| crystal | space group | case | theory | computed Eg [eV] |
|---|---|---|---|---|
| Fe8P | R-3 | - | r²SCAN | 0.00 |
| NbSe₂Br₂ | C2/m | - | HSE06 | 1.80 |
| Ti₂ZnSn | Pmmm | (110) facet, 11.8 Å thick film | r²SCAN | 0.00 |
| Na2LiBe2F7 | P-421m | - | HSE06 | 9.44 |
| BaGaSbO | P6₃mc | - | HSE06 | 1.61 |
| TaI3Br | P-1 | - | evGW0 | 1.89 |
| Ca₂MgSnS₄ | P4/mmm | - | HSE06 | 0.00 |
| NaAu(SO₄)₂ | P2₁/c | - | HSE06 | 3.52 |